In3Co2La3 (P-62m); r2SCAN; E_hull: 206 meV/atom; cohesive energy of the solid: 3.84 eV per atom; Fermi-level density of states: 0.49 per eV per atom; band value of the electronic specific heat coefficient: 9.20 mJ/(mol K²); ρ_calc: 7.07 g cm⁻³